DFT results

r2SCAN gives RuRhPd (P4/nmm) a N(E_F) of 1.15 per eV per atom.

r2SCAN gives ScIrSn (P6_3/mmc) a N(E_F) of 0.40 per eV per atom.

r2SCAN predicts that stannite Cu2CdSnSe4 (I-42m) has a N(E_F) of 0.004 per eV per atom.

r2SCAN gives Sc8Fe2Zn (Imm2) a N(E_F) of 0.65 per eV per atom.

r2SCAN predicts that HoNi4Cd (F-43m) has a N(E_F) of 0.52 per eV per atom.

r2SCAN gives MoZn6 (Fm-3m) a N(E_F) of 0.40 per eV per atom.

r2SCAN predicts that Nb6Pd5Au (Immm) has a N(E_F) of 0.63 per eV per atom.

r2SCAN+rVV10 gives AuBi2Sb2 (C2/m) a N(E_F) of 0.48 per eV per atom.